DFT results

r²SCAN run on Mg3Ni2O4(O2) (C2/m) finished: shear modulus = 91 GPa, Young's modulus = 231 GPa
r²SCAN run on Hf5Si3 (P63/mcm) finished: shear modulus = 95.1 GPa, Young's modulus = 235 GPa, Poisson ratio = 0.23, density = 11.1 g/cm³, hydrostatic bulk modulus = 147 GPa, universal anisotropy index = 0.09 [measured: density 10.8 g/cm³ (D8_8 hexagonal, calculated from lattice constants)]
r²SCAN run on beta-magnesium arsenide (P-3m1) finished: shear modulus = 26 GPa, Young's modulus = 69 GPa
r²SCAN run on BaMoFeP2 (I-4m2) finished: shear modulus = 41.8 GPa, Young's modulus = 108 GPa, Poisson ratio = 0.29, density = 5.81 g/cm³, hydrostatic bulk modulus = 84.0 GPa, universal anisotropy index = 0.60
r²SCAN+rVV10 run on La3Ag3Bi4 (I-43d) finished: shear modulus = 35.9 GPa, Young's modulus = 91.0 GPa, Poisson ratio = 0.27, density = 9.44 g/cm³, hydrostatic bulk modulus = 65.6 GPa, universal anisotropy index = 0.04
r²SCAN+U run on vistepite (Mn4SnH2Si4B2O18) finished: shear modulus = 50.9 GPa, Young's modulus = 134 GPa, Poisson ratio = 0.31, density = 3.71 g/cm³, hydrostatic bulk modulus = 116 GPa, universal anisotropy index = 0.45
r²SCAN run on Be2Sc3O2N3 (Cmc2_1) finished: shear modulus = 133 GPa, Young's modulus = 327 GPa
r²SCAN+U run on Ag2NiGaF7 weberite finished: shear modulus = 26.8 GPa, Young's modulus = 72.7 GPa, Poisson ratio = 0.36, density = 5.55 g/cm³, hydrostatic bulk modulus = 83.9 GPa, universal anisotropy index = 0.39
r²SCAN+U+rVV10 run on LiCa2Mg12Ni4AlO20 (Cm) finished: shear modulus = 120 GPa, Young's modulus = 292 GPa
r²SCAN run on ilmenite-type MgMnO3 finished: shear modulus = 102 GPa, Young's modulus = 258 GPa
r²SCAN run on MoCrIr6 (P-6m2) finished: shear modulus = 186 GPa, Young's modulus = 472 GPa, Poisson ratio = 0.27, density = 19.2 g/cm³, hydrostatic bulk modulus = 336 GPa, universal anisotropy index = 0.20
r²SCAN run on Rb4KHg3F12 (Im-3m) finished: shear modulus = 10.9 GPa, Young's modulus = 30.3 GPa, Poisson ratio = 0.39, density = 5.23 g/cm³, hydrostatic bulk modulus = 45.3 GPa, universal anisotropy index = 2.0
r²SCAN run on SrCa4Zn (P4/mmm) finished: shear modulus = 11.3 GPa, Young's modulus = 28.4 GPa, Poisson ratio = 0.26, density = 2.26 g/cm³, hydrostatic bulk modulus = 19.6 GPa, universal anisotropy index = 0.53
r²SCAN run on Cs2HfO3 (Cmce) finished: shear modulus = 12 GPa, Young's modulus = 32 GPa
r²SCAN run on Ba2PdAu3Al4 (P-4m2) finished: shear modulus = 20.8 GPa, Young's modulus = 56.7 GPa, Poisson ratio = 0.36, density = 8.02 g/cm³, hydrostatic bulk modulus = 69.1 GPa, universal anisotropy index = 1.1
r²SCAN+U run on Ca2FeSbO6 (P2_1/m) finished: shear modulus = 88.2 GPa, Young's modulus = 225 GPa, Poisson ratio = 0.27, density = 5.01 g/cm³, hydrostatic bulk modulus = 166 GPa, universal anisotropy index = 0.08
r²SCAN+rVV10 run on ordered Mg0.5Zn0.5Se (Pmn2_1) finished: shear modulus = 22 GPa, Young's modulus = 59 GPa
r²SCAN run on LaYCuGa (F-43m) finished: shear modulus = 26.7 GPa, Young's modulus = 70.1 GPa, Poisson ratio = 0.31, density = 6.23 g/cm³, hydrostatic bulk modulus = 63.0 GPa, universal anisotropy index = 0.01
r²SCAN run on NiAgZn6 (P4/mmm) finished: shear modulus = 37.3 GPa, Young's modulus = 101 GPa, Poisson ratio = 0.35, density = 8.49 g/cm³, hydrostatic bulk modulus = 116 GPa, universal anisotropy index = 2.9
r²SCAN run on LaCuOSe (lanthanum copper oxyselenide) (P4/nmm) finished: shear modulus = 33 GPa, Young's modulus = 88 GPa
r²SCAN+U+rVV10 run on Na3Co2SbO6 (C2/m) finished: shear modulus = 69 GPa, Young's modulus = 173 GPa
r²SCAN run on Hf3RhSi3 (Cmcm) finished: shear modulus = 111 GPa, Young's modulus = 275 GPa, Poisson ratio = 0.24, density = 10.4 g/cm³, hydrostatic bulk modulus = 178 GPa, universal anisotropy index = 0.21
r²SCAN run on CaCu2F6 (C2/m) finished: shear modulus = 19.9 GPa, Young's modulus = 53.3 GPa, Poisson ratio = 0.34, density = 3.85 g/cm³, hydrostatic bulk modulus = 52.4 GPa, universal anisotropy index = 5.8
r²SCAN+rVV10 run on C12H18BaN8O10 (C2) finished: shear modulus = 10.3 GPa, Young's modulus = 27.4 GPa, Poisson ratio = 0.33, density = 2.09 g/cm³, hydrostatic bulk modulus = 24.9 GPa, universal anisotropy index = 1.7